Calculated properties

Within r2SCAN+U, a (131)-oriented surface of NiMg₅O₆ [C2/m] (top layer NiMg5O6, then NiMg5O6, from the bulk band edges) is found to have a surface IP of 5.17 eV.
A (0001)-oriented surface of Nb₂Cs₃Br₉ [P6₃/mmc] (top layer Cs, then 3 Br, from the bulk band edges) was studied in HSE, where its surface IP equals 4.73 eV.
The (0001) surface of Li4Sn3O8 [R-3m] was studied in r²SCAN, where its surface IP equals 5.11 eV.
A (010)-oriented surface of VZrO₄ [C2/m] (top layer VZrO4, then VZrO4, from the bulk band edges) was studied in r2SCAN+U, where its surface IP equals 5.52 eV.
A (101̄1)-oriented surface of Bi₂Cs₃Cl₉ [P321] (10.8 Å film) was studied in GGA-PBEsol, where its surface IP equals 6.34 eV.
Within sX-LDA, a (010)-oriented surface of Al₂GaB₂N₅ [Imm2] (14.3 Å film) is found to have a surface IP of 4.90 eV.
A (101̄)-oriented surface of Ba₂MnV₂O₉H [P2₁/m] (top layer BaO₂, then 2 V, from the bulk band edges) was studied in r2SCAN+U, where its surface IP equals 5.60 eV.
Within HSE, a (010)-oriented surface of CrVO4-type VInO₄ (top layer half a layer of In, then 2 O, from the bulk band edges) is found to have a surface IP of 9.97 eV.
A (112̄0)-oriented surface of HgCdSSe [P3m1] (6.4 Å film) was studied in HSE, where its surface IP equals 6.32 eV.
A (010)-oriented surface of HgCd₂Te₃ [Imm2] (13.8 Å film) was studied in HSE, where its surface IP equals 5.50 eV.
A (001)-oriented surface of scheelite-type WBaO₄ [I4₁/a] was studied in r2SCAN+U, where its surface IP equals 7.19 eV.
Within r2SCAN+rVV10, a (101)-oriented surface of C₂₈H₂₈Br₂Cd₂N₄O₁₀ [P1̄] (top layer O, then H, from the bulk band edges) is found to have a surface IP of 6.24 eV.